Computed values

Cu3Ga2 (C2/m) by DFT (r2SCAN) -> colour parameter L* 87, CIELAB a* 0.00, b* (CIELAB color) 2, metric chroma C*_ab 2
SrGa3Al4 (P4/mmm, no. 123) by DFT (r2SCAN) -> colour parameter L* 83, CIELAB a* 6, b* (CIELAB color) -6, metric chroma C*_ab 8
Y3Ag3In8 (Immm, no. 71) by DFT (r2SCAN) -> colour parameter L* 82, CIELAB a* 1, b* (CIELAB color) -1, metric chroma C*_ab 2
Y2Rh5Zn2Sn (P4/mbm, no. 127) by DFT (r2SCAN) -> colour parameter L* 78, CIELAB a* 1, b* (CIELAB color) 7, metric chroma C*_ab 7
CrFe3B2 (Fmm2, no. 42) by DFT (r2SCAN) -> colour parameter L* 81, CIELAB a* -1, b* (CIELAB color) 1, metric chroma C*_ab 2
BaMg11Au (C2/m) by DFT (r2SCAN) -> colour parameter L* 91, CIELAB a* 0.00, b* (CIELAB color) 1, metric chroma C*_ab 1
Ti4Mo3Ni (Pmmm, no. 47) by DFT (r2SCAN) -> colour parameter L* 80, CIELAB a* 2, b* (CIELAB color) 2, metric chroma C*_ab 3
ScIrPdSn (F-43m) by DFT (r2SCAN) -> colour parameter L* 70, CIELAB a* -2, b* (CIELAB color) 1, metric chroma C*_ab 2
Zn2Al5 (C2/c) by DFT (r2SCAN) -> colour parameter L* 95, CIELAB a* 0.00, b* (CIELAB color) -1, metric chroma C*_ab 1
CaLaMg2Au4 (R-3m, no. 166) by DFT (r2SCAN) -> colour parameter L* 82, CIELAB a* 0.00, b* (CIELAB color) 6, metric chroma C*_ab 6
La2Pd3Ga4Al (P-4m2, no. 115) by DFT (r2SCAN) -> colour parameter L* 79, CIELAB a* 0.00, b* (CIELAB color) 7, metric chroma C*_ab 7
Ag2Ta2O7 (Fd-3m) by DFT (r2SCAN) -> colour parameter L* 36, CIELAB a* 1, b* (CIELAB color) -9, metric chroma C*_ab 9
ErPtGe2 (Immm, no. 71) by DFT (r2SCAN) -> colour parameter L* 75, CIELAB a* 0.00, b* (CIELAB color) 0.00, metric chroma C*_ab 1
CaMgRh (Imma) by DFT (r2SCAN) -> colour parameter L* 78, CIELAB a* 0.00, b* (CIELAB color) 2, metric chroma C*_ab 3
Nb3W2Mo2 (R-3m, no. 166) by DFT (r2SCAN) -> colour parameter L* 81, CIELAB a* 2, b* (CIELAB color) 0.00, metric chroma C*_ab 2
CrNi2Cu (P4/mmm) by DFT (r2SCAN) -> colour parameter L* 84, CIELAB a* 2, b* (CIELAB color) 1, metric chroma C*_ab 2